Calculated properties

We ran r2SCAN+rVV10 on Cs2NaGeCl5 in Cmc21, No. 36 and found that its formation energy is -1.82 eV atom⁻¹.
We ran r2SCAN on RbNaOsF6 in P312 and found that its net magnetization is 0.14 T.
When Ag6CuCl12 in P-1, No. 2 is calculated with r2SCAN+U+rVV10, the site-projected magnetic moment of Cu is 0.55 μB.
When Ti5Pt3 in Im-3m, No. 229 is calculated with PET-OMAD-S (machine-learned potential), the longitudinal sound speed in the polycrystalline material is 4.539 km s⁻¹, the polycrystalline transverse sound velocity is 2.043 km s⁻¹ and the elastic Debye temperature θD is 276.0 K.
When Cu2MoBr6 in R-3, No. 148 (cell parameters taken from Cu2MoCl6) is calculated with PBEsol+DMFT, the highest long-lived on-site d-electron moment in the paramagnetic (PM) phase is 1.861 μB, the largest instantaneous d-shell magnetic moment is 2.436 μB and the QP mass enhancement is 2.706.
When C on O's site in LiBO2 in I-42d (in the growth that favours it most) is calculated with r2SCAN with HSE06 band edges, the E_form at the VBM (q = +4) is -4.16 eV, the E_form at the VBM (q = +3) is -2.50 eV, the E_form at the VBM (q = +1) is 1.09 eV, the E_form at the VBM (q = -1) is 8.96 eV and the E_form at the VBM (q = -2) is 15.24 eV.
We ran PET-OMAD-S (machine-learned potential) on K2MgTiTe4 in I-42m, No. 121 and found that its average volume per atom is 32.3 Å3/atom.
When Li in an interstitial position (Li(i)) in HfS2 in Fd-3m, No. 227 is calculated with HSE06, the (+/0) donor level above the valence band is 1.43 eV and the (+/0) donor level below the conduction band is 0.00 eV.
When KAu(IO3)4 in C2, No. 5 is calculated with r2SCAN, the shortest I–O distance is 1.79 angstrom, the shortest Au–O distance is 1.98 angstrom and the shortest K–O distance is 2.76 angstrom.
We ran r2SCAN on Rb2Na2CeO4 in C2/m, No. 12 and found that its formation energy is -2.17 eV atom⁻¹.
When LiTlMnCl6 in P312, No. 149 is calculated with r2SCAN+U+rVV10, the electron density-of-states effective mass is 0.43 mₑ, the conduction-band effective DOS at room temperature is 7e+18 cm^-3, the separation between the lowest conduction band and the next one of the same spin is 0.88 eV, the hole effective mass is 5.4 mₑ, the hole DOS effective mass is 8.3 mₑ and the effective valence band density of states (300 K) is 5.9e+20 cm^-3.
When Ta2NbC3 in Immm, No. 71 is calculated with r2SCAN, the ⟨q_Bader⟩(Ta) is 2.02 e, the ⟨q_Bader⟩(Nb) is 1.81 e and the ⟨q_Bader⟩(C) is -1.95 e.
When KGdCl4 in P-1, No. 2 is calculated with HSE06, the calculated energy band gap is 5.85 eV.
We ran r2SCAN on Ba3WO6 in P1, No. 1 and found that its linear pressure coefficient of Eg is 10.9 meV/GPa, its calculated dE_g/d ln V is -1.03 eV, its calculated slope of the minimum direct gap vs. ln(V/V0) is -1.05 eV and its modulus of hydrostatic compression is 94.7 GPa.
We ran HSE06 on Cs3K2AgSb2 in R-3m, No. 166 (-1.2% (10-10) biaxial strain) (remark: doubtful) and found that its hole effective mass (harmonic mean over directions) is 1.197 mₑ.
When In8N3As4Bi in P3m1, No. 156 is calculated with PBEsol, the average volume per atom is 23.9 Å3/atom.
We ran HSE06 on a W antisite on the Sr site (W(Sr)) in Sr3WN4 in Pmn21, No. 31 (4b (0.24, 0.33, 0.5)) (remark: further charges may be stable) and found that its (+/0) donor level above the valence band is 2.83 eV and its (+/0) donor level below the conduction band is 0.30 eV.
We ran r2SCAN+rVV10 on Hg2AsF6 in C2/m and found that its ε″ (interband, 0.5 eV) is 0.00, its ε″ (interband, 0.75 eV) is 0.00, its ε″ (interband, 1 eV) is 0.00, its ε″ (interband, 1.25 eV) is 0.00, its ε″ (interband, 1.5 eV) is 0.00 and its ε″ (interband, 2 eV) is 0.00.
We ran HSE06 on Rb2GeClBr5 in I4mm (+0.8% biaxial strain in the (001) plane) and found that its lattice parameter along the a axis is 7.586 angstrom, its lattice parameter c is 10.49 angstrom, its volumetric mass density is 3.733 g/cc, its nearest-neighbor distance averaged over all atoms is 2.724 angstrom, its shortest Ge–neighbor distance in the first coordination shell is 2.294 angstrom and its distance from Ge to its farthest first-shell neighbor is 2.487 angstrom.
We ran r2SCAN on Ca2La3Ru in Immm, No. 71 and found that its bulk resistivity times mean free path along the axis where the product is largest is 32.4 ×10⁻¹⁶ Ω m².
We ran HSE06 on B8 BeSe and found that its formation energy is -0.39 eV atom⁻¹.
When Au3NbS3Se in R3m, No. 160 is calculated with PET-OMat-S (machine-learned potential), the elastic stiffness c44 is 19.41 GPa, the VRH Poisson's ratio is 0.299, the longitudinal sound speed in the polycrystalline material is 2.916 km s⁻¹, the polycrystalline transverse sound velocity is 1.562 km s⁻¹ and the elastic Debye temperature θD is 172.2 K.
We ran LAK on In2TaNbO8 in P2, No. 3 and found that its average volume per atom is 12.5 Å3/atom.
We ran mBEEF on Co2ZrSi2 in I4/mmm (-3% uniaxial strain along [100], other dimensions held) and found that its density of states N(E) averaged over approximately EF ± 0.2 eV is 0.378 states/eV per atom, its total energy per atom referenced to zero strain is 13.96 meV per atom and its uniaxial stress (tension positive) is -11.33 GPa.
When Y6NbSe12 in R-3, No. 148 is calculated with MACE-MPA-0 (machine-learned potential) (remark: without LO-TO splitting), the maximum zone-center phonon frequency (no LO-TO splitting) is 196 cm-1.
When Sr3Ta2TiO9 in P-3m1, No. 164 is calculated with revTPSS, the density of states N(E) averaged over approximately EF ± 0.4 eV is 0.228 states/eV per atom.
When Cu2SnS3 in Imm2 is calculated with r2SCAN, the shortest Cu–S distance is 2.29 angstrom and the shortest Sn–S distance is 2.41 angstrom.
When a (100) slab of WPd2 in Immm, No. 71 (4.1 Å thin film) is calculated with LDA, the E_vac − EF is 4.87 eV.
When HfFeAl in Cmcm is calculated with r2SCAN, the volumetric mass density is 9.21 g/cc, the E_hull (compound itself excluded from the hull) is 17 meV per atom, the energy of cohesion is 5.26 eV atom⁻¹ and the D(EF) is 0.55 per eV per atom.
When YTaN2O in P4mm, No. 99 (at 5 GPa) is calculated with HSE06, the lattice parameter along the a axis is 3.946 angstrom, the lattice parameter c is 4.159 angstrom, the volumetric mass density is 8.047 g/cc, the nearest-neighbor distance averaged over all atoms is 2.014 angstrom, the shortest O–neighbor distance in the first coordination shell is 1.863 angstrom and the distance from O to its farthest first-shell neighbor is 1.863 angstrom.
We ran PBEsol+SOC on a substitutional Cr impurity at the Nb site (Cr(Nb)) in NbCo2 in Fd-3m, No. 227 (substituted fraction x = 1/8) and found that its density of states N(E) averaged over approximately EF ± 0.4 eV is 1.476 states/eV per atom, its maximum local spin moment is 2.326 μB and its largest absolute orbital contribution to an atom's magnetic moment is 0.017 μB.
When CaV2O5 in Pmmn, No. 59 is calculated with r2SCAN+U, the compliance coefficient S11 (0 K) is 8.76 1/TPa, the compliance coefficient S22 (0 K) is 7.86 1/TPa, the compliance coefficient S33 (0 K) is 15.3 1/TPa, the compliance coefficient S12 (0 K) is -3.85 1/TPa, the compliance coefficient S13 (0 K) is -3.89 1/TPa and the compliance coefficient S23 (0 K) is -0.93 1/TPa.